Computed values

Q: What does linear response in r²SCAN give for Ir3SmB2 in P6/mmm, #191?
A: The total EPC strength is 0.87.

Task: estimate the linear response in PBEsol result for AuCu4Ti in F-43m, #216.
Answer: total EPC strength 0.63

Q: What does linear response in r²SCAN give for Zn2AuRh in P4/mmm, #123?
A: The total EPC strength is 0.16.

Task: estimate the linear response in PBEsol result for NaPd3H2 in Cmmm.
Answer: total EPC strength 0.51

Q: What does linear response in PBEsol give for anti-NiAs-type MoH?
A: The total EPC strength is 0.49.

Q: What does linear response in PBEsol give for BiHgHf in P4/nmm, #129?
A: The total EPC strength is 0.21.

Q: What does linear response in r²SCAN give for Ti5ON4 in Immm, #71?
A: The total EPC strength is 1.17.

Q: What does linear response in r²SCAN give for CuLiH3 in Pm-3m, #221?
A: The total EPC strength is 0.76.

Task: estimate the linear response in PBEsol result for YPt3Ge in P4mm.
Answer: total EPC strength 0.33

Q: What does linear response in PBEsol give for ordered Mg0.5Zn0.5Ag in Fm-3m, #225?
A: The total EPC strength is 0.31.

Task: estimate the linear response in PBEsol result for Li4Si2H in Cmmm, #65.
Answer: total EPC strength 0.20

Task: estimate the linear response in r²SCAN result for Mg2PdB2 in P-6m2.
Answer: total EPC strength 0.48

Task: estimate the linear response in PBEsol result for HfSiS in P4/nmm, #129.
Answer: total EPC strength 0.15

Task: estimate the linear response in PBEsol result for Be4Cu3Pt in Im-3m, #229.
Answer: total EPC strength 0.61

Task: estimate the linear response in PBEsol result for Be3Cu2Ru in P-3m1, #164.
Answer: total EPC strength 0.52

Q: What does linear response in PBEsol give for PtSrH3 in I4/mcm, #140?
A: The total EPC strength is 0.45.